formula  symmetry  case  functional  remark  PL FWHM (300 K, hole capture, initial charge -1) [eV]
rhombohedral barium hexafluoroplumbate (BaPbF6)  R-3  S_F defect  r²SCAN with HSE06 band edges  further charges may be stable  0.71